BaSc2ZnSe5 [I4/mcm, #140]; PET-MAD-S 1.6 (machine-learned potential); lowest zone-center optical phonon frequency (negative if imaginary) 33.38 1/cm
CsPb(CO3)F [P-6m2], electrons; r2SCAN + SOC; Seebeck coefficient at 600 K and a carrier concentration of 1e+18 cm⁻³ -631 uV/K; Seebeck coefficient at 600 K and a carrier concentration of 1e+19 cm⁻³ -434 uV/K; Seebeck coefficient at 600 K and a carrier concentration of 1e+20 cm⁻³ -243 uV/K; Seebeck coefficient at 600 K and a carrier concentration of 1e+21 cm⁻³ -99 uV/K
Sc2MgHg [Fm-3m, #225]; r2SCAN+rVV10; theoretical VBM–CBM gap 0.0 eV
NaLaSe2 [R-3m, #166]; PBEsol; lowest zone-center optical phonon frequency (negative if imaginary) 108.4 1/cm; mean high-frequency relative permittivity 6.079; mean long-wavelength refractive index 2.466; birefringence Δn (n_e − n_o) -0.311
Zr3AlP [Cmcm, #63]; r2SCAN (remark: without LO-TO splitting); ω_max(Γ) 446 1/cm
Cs2KMn(CN)6 [P2_1/c, #14]; r2SCAN; average manganese spin moment with its induced spin polarisation included 2 Bohr magnetons
AuZn16Ge8Si8As31 [P1]; HSE06; volume 22 Å3/atom
MgRuO4(001) [Pnc2, #30], top layer 2 O, then Mg and, on the other side, top layer 2 O, then Ru; r2SCAN; average surface energy of the two slab faces 0.98 J m-2; mean surface stress (f_xx + f_yy)/2 (tension positive) -0.4 N/m
LaScPd2Ga2(10-10) [P-3m1, #164], thickness t = 7.7 Å; r2SCAN; density of states N(E) averaged over approximately E_F ± 0.2 eV 0.785 states/eV per atom
Sb-Se-Te glass (37 at.% Se and 23 at.% Te, balance Sb); r2SCAN+rVV10 (remark: a learned potential made the glass); density (d) 5.455 g cm⁻³; tensile modulus 20.365 GPa; mean coordination number 2.607; mean nearest-neighbour bond distance 2.745 angstrom; energy of formation from the elements -0.113 eV/atom
VRu2 [Immm, #71], biaxial ε_∥ = +1.6%, (100) plane; WC; theoretical VBM–CBM gap 0.0 eV
CaIn2 [P6_3/mmc, #194], electrons in the conduction band; r2SCAN + SOC (remark: The undoped crystal's own electrons and holes change the coefficient by 10 μV/K or more up to 10²¹ per cm³ at 300 K, up to 10²¹ at 600 K and up to 10²¹ at 900 K, and the second set's often at heavier doping and lower temperature too. Those values hang on the overlap, and on giving electrons and holes the same relaxation time. r2SCAN can close a real gap. HSE06 gives these bands no gap); max. power factor/τ (T = 300 K) 6.5 ×10¹⁰ W/(m K² s); max. power factor/τ (T = 600 K) 21 ×10¹⁰ W/(m K² s); max. power factor/τ (T = 900 K) 40 ×10¹⁰ W/(m K² s)
Ag3PS3 [R3c, #161]; r2SCAN + SOC; r2SCAN gap with SOC 1.47 eV
cryolite-type Na3NiF6; HSE06; theoretical minimum vertical gap between the valence and conduction bands 3.18 eV
AgIn0.5Al0.5O2 [R-3m, #166], random-alloy phase; r2SCAN; mixing enthalpy 44.2 meV per atom; alloy interaction parameter 0.707 eV per shared site; theoretical density 6.85 g cm⁻³; volume expansion relative to Vegard's rule -0.1 %
CdCl2 [R-3m, #166], 2D sheet, 5 monolayers; LDA; energy of cleavage 0.2 J m-2
alpha-quartz GeO2, vacancy on the germanium sublattice neighboring a hydrogen interstitial defect; r2SCAN (remark: v_Ge–H_i(+1) can rearrange into a lower defect; v_Ge–H_i can rearrange into a lower defect; v_Ge can rearrange into a lower defect); E_bind for V_Ge^{0} + H_i^{+1} ⇌ (V_Ge-H_i)^{+1} (energy released on pairing) 1.55 eV
YPt2Cu2 [I4/mmm]; r2SCAN; 4d-projected electron count per Y site in the occupied bands 1.9; centre of gravity of the occupied Y 4d states with respect to the Fermi energy -3.17 eV; 5d-projected electron count per Pt site in the occupied bands 9.1; centre of gravity of the occupied Pt 5d states with respect to the Fermi energy -3.36 eV; 3d-projected electron count per Cu site in the occupied bands 9.8; centre of gravity of the occupied Cu 3d states with respect to the Fermi energy -2.65 eV
BaHfS3 [Pnma]; r2SCAN; S a-axis RMS displacement at 298 K 0.108 angstrom; u_rms(S) along b at 298 K 0.105 angstrom; root-mean-square displacement of sulfur along the c axis at 298 K 0.105 angstrom
Sc2BiAs [P6_3/mmc, #194]; r2SCAN; theoretical energy gap including spin-orbit interaction 0.00 eV
RuGa2 [Fddd, #70]; HSE06 + SOC; intrinsic conductivity normalised by the relaxation time τ at 600 K 0.034 ×10¹⁸ per Ω m s; intrinsic conductivity normalised by the relaxation time τ at 900 K 0.40 ×10¹⁸ per Ω m s
LaPtSn [P-6m2, #187], biaxial ε_∥ = -3.6%, (11-20) plane; r2SCAN (remark: doubtful); energy relative to the unstrained structure 20.46 meV per atom
ilmenite TiSnO3; phonons at Γ and the response to a field (r2SCAN+U+rVV10); static dielectric constant ε_s (AMSET input) 21.2; effective polar optical phonon energy 73 meV
SrCaAsCl [R3m, #160]; r2SCAN+rVV10; ΔE_hull 35 meV per atom; E_coh 4.10 eV/atom; theoretical density 3.48 g cm⁻³
Rb2CePu2S6 [C2/m, #12]; r2SCAN+rVV10; local magnetic moment on Ce 0.71 Bohr magnetons
Ba2P7Cl [P2_1/m, #11]; r2SCAN+rVV10; formation energy from the elements -1.0 eV/atom
MgO [Fm-3m]; r2SCAN; elastic shear modulus 135 GPa; tensile modulus 319 GPa; vs observed: shear modulus 132 GPa (298 K), Young's modulus 303.4 GPa (ceramic)
FePt6In [P4/mmm]; r2SCAN; ρλ along the worst axis 16.3 ×10⁻¹⁶ Ω m²
AlTiS3 [R32, #155]; r2SCAN+rVV10; net magnetization 0.2 μB/atom
OsW11O36 [P4mm, #99]; HSE06 (remark: the magnetic order is undecided); net magnetization 0.0 μB/atom
MoO2F2 [R3c]; evGW0; theoretical VBM–CBM gap 6.5 eV
Cr2TiSe4 [C2/m, #12]; r2SCAN; volume 20 Å3/atom